Simulation summary

- cadmium dichloride (CdCl$_{2}$) (R-3m): PET-OMAD-S+D3(BJ) (machine-learned potential) volume of the unit cell (hexagonal axes, Z = 3) 210.3 Å³
- thorium(IV) tungstate (ThW$_{2}$O$_{8}$) (P-3m1): rev-vdW-DF2 volume of the unit cell 179.4 Å³, number of atoms in the cell 11
- Hf$_{5}$In$_{2}$Sn (I4/mmm): SevenNet-l3i5 (machine-learned potential) volume of the unit cell (16 atoms) 350.5 Å³
- K$_{3}$NaCu$_{4}$Se$_{4}$ (P4mm): optB86b-vdW volume of the unit cell 262.1 Å³, number of formula units Z 1